Simulation summary

* BeTe (100)/ZnSiAs2 (100) interface, lattice match 4: r2SCAN+rVV10 with HSE06 band edges (remark: not checked against measurements) valence offset (film less substrate) 0.18 eV, conduction offset (film less substrate) 0.87 eV